First-principles data

Ag2CuPtO4 (P2/m), at 300 K by r2SCAN → a-axis κ$_{ph}$ within one 100 nm crystallite 3.9 W/(m K), lattice thermal conductivity along the b axis within a single 100 nm grain 6.0 W/(m K), intragranular κ$_{lat}$ along the c axis (grain size 100 nm) 1.9 W/(m K)